DFT results

* Mg$_{5}$Pt [Pmma, No. 51]: r2SCAN R(450 nm) 79 %, R(550 nm) 81 %, R(633 nm) 85 %, R(650 nm) 85 %
* YRhBi [P$\bar{6}$2m, No. 189]: r2SCAN R(450 nm) 48 %, R(550 nm) 43 %, R(633 nm) 44 %, R(650 nm) 45 %
* Y3Ru2Sn7 [Cmmm]: r2SCAN R(450 nm) 50 %, R(550 nm) 51 %, R(633 nm) 51 %, R(650 nm) 52 %
* Sc$_{6}$In$_{2}$C [Fm$\bar{3}$m, No. 225]: r2SCAN R(450 nm) 42 %, R(550 nm) 43 %, R(633 nm) 53 %, R(650 nm) 54 %